r²SCAN gives YPt4Ga (space group Cmcm) a formation energy relative to the convex hull of 64 meV per atom, a cohesion energy of 5.84 eV/atom, a density of states at the Fermi energy of 0.39 per eV per atom, a Sommerfeld parameter γ from the bare DOS at EF of 5.52 mJ/(mol K²), a theoretical density of 15.12 g/cm3 and a formation enthalpy with spin-orbit coupling of -0.859 eV/atom.
r²SCAN predicts that tetragonal Zr4FeCo intermetallic (space group I422) has a formation energy relative to the convex hull of 81 meV per atom, a cohesion energy of 5.43 eV/atom, a density of states at the Fermi energy of 0.75 per eV per atom, a Sommerfeld parameter γ from the bare DOS at EF of 10.62 mJ/(mol K²) and a theoretical density of 7.08 g/cm3.
r²SCAN predicts that rhombohedral Pd12Cu6Te (palladium copper telluride) (space group R-3) has a formation energy relative to the convex hull of 38 meV per atom, a cohesion energy of 4.04 eV/atom, a density of states at the Fermi energy of 0.68 per eV per atom, a Sommerfeld parameter γ from the bare DOS at EF of 30.6 mJ/(mol K²), a theoretical density of 10.93 g/cm3 and a formation enthalpy with spin-orbit coupling of -0.102 eV/atom.
r²SCAN gives monoclinic Ni2PdGe2 (nickel palladium germanide) (space group Pm) a formation energy relative to the convex hull of 92 meV per atom, a cohesion energy of 4.51 eV/atom, a density of states at the Fermi energy of 0.43 per eV per atom, a Sommerfeld parameter γ from the bare DOS at EF of 5.00 mJ/(mol K²) and a theoretical density of 9.16 g/cm3.